Simulation summary

According to PET-OMat-S (machine-learned potential), cubic SnIrHfLi in F-43m has a lowest optical phonon frequency at Γ (imaginary shown as negative) of 138.6 cm^-1.

According to r²SCAN+rVV10, monoclinic GaIn2BiS6 in P21/m (300 K) has a 3rd-order/2nd-order force ratio in percent for thermal displacements with classical statistics of 18, a percentage contribution of four-phonon processes to the scattering of heat-carrying phonons of 7 and a coherence contribution to lattice thermal conductivity in percent of 10.